First-principles data

Compound & Space group & Theory & Pu 6d contribution to N(E$_F$) in states per eV per Pu atom & Pu 5f contribution to N(E$_F$) in states per eV per Pu atom & Pt 5d contribution to N(E$_F$) in states per eV per Pt atom & In 5s contribution to N(E$_F$) in states per eV per In atom & In 5p contribution to N(E$_F$) in states per eV per In atom & Ge 4s contribution to N(E$_F$) in states per eV per Ge atom \\
\hline
hexagonal plutonium platinum indium germanide (Pu$_3$PtIn$_3$Ge$_2$) & P-62m, No. 189 & r2SCAN & 0.23 & 1.89 & 0.083 & 0.019 & 0.095 & 0.014 \\